{"compound": "Al3 Cs2 F12 Li1", "space_group": "R-3m", "system": "O substituting for F, 18h site at (0.13, 0.87, 0.18)", "method": "r²SCAN with HSE06 band edges", "spectral width of the emission at room temperature (e⁻ capture, initial q = 0) [eV]": 0.94}
{"compound": "chalcopyrite MgSnAs2", "system": "Sn-on-As antisite", "method": "r²SCAN+rVV10 with HSE06 band edges", "PL band width W(300 K) for hole capture by the -1 state [eV]": 0.23}